DFT results

We ran r2SCAN meta-GGA on Fe3Co4Ge (P4/mmm) and found that its volume of the conventional unit cell is 92.40 Å³ and its number of atoms in the cell is 8.

We ran BLYP on AuPbAsO4 (P-1) and found that its volume of the conventional unit cell is 266.4 Å³ and its number of atoms in the cell is 14.

We ran r2SCAN meta-GGA on Sc3PtAl3Ge2 (P-62m) and found that its volume of the conventional unit cell is 157.4 Å³ and its number of formula units Z is 1.

We ran SOGGA11 on Hf3Rh2Pt (P4/mmm) and found that its volume of the conventional unit cell is 107.7 Å³ and its number of formula units Z is 1.

When MnTcBr6 (R-3) is calculated with r2SCAN+U+rVV10, the volume of the conventional unit cell (hexagonal axes) is 630.5 Å³ and the number of formula units Z is 3.

We ran SevenNet-0 (machine-learned potential) on SnO2 (tin(IV) oxide) (C222_1) and found that its volume of the conventional unit cell (Z = 8) is 569.1 Å³.

We ran MACE-MPA-0 (machine-learned potential) on BaPbRuSnO6 (I-4) and found that its volume of the conventional unit cell is 275.8 Å³, its number of atoms in the cell is 20 and its volume per atom is 13.79 Å³.

We ran PET-OMat-S (machine-learned potential) on NbVAu8 (Cmmm) and found that its volume of the conventional unit cell is 349.9 Å³ and its number of atoms in the cell is 20.

When La3Ge (Pnma) is calculated with r2SCAN meta-GGA, the volume of the conventional unit cell (Z = 4) is 535.2 Å³.

We ran MACE-MPA-0 (machine-learned potential) on ScPdP (Pnma) and found that its volume of the conventional unit cell is 192.6 Å³ and its number of formula units Z is 4.

We ran HSE06 hybrid DFT on MoRh2Al3 (P4/mmm) and found that its volume of the conventional unit cell is 82.36 Å³, its number of formula units Z is 1 and its volume per atom is 13.73 Å³.

We ran HSEsol on VCu2 (Cmcm) and found that its volume of the conventional unit cell (Z = 4) is 142.6 Å³ and its volume per atom is 11.88 Å³.

We ran r2SCAN meta-GGA on Ca3Ni2N3 (I4/mmm) and found that its volume of the conventional unit cell is 241.9 Å³, its number of formula units Z is 2 and its volume per atom is 15.12 Å³.

When In2Se3 (indium sesquiselenide) (Cc) is calculated with r2SCAN meta-GGA, the volume of the conventional unit cell is 602.0 Å³ and the number of formula units Z is 4.

When Mg2Zr2Zn (I4/mmm) is calculated with rMS-RPBEl, the volume of the conventional unit cell is 209.1 Å³ and the number of formula units Z is 2.

We ran HSE06 hybrid DFT on MgIn2O4 (magnesium indate) (Cmce) and found that its volume of the conventional unit cell is 345.6 Å³ and its number of formula units Z is 4.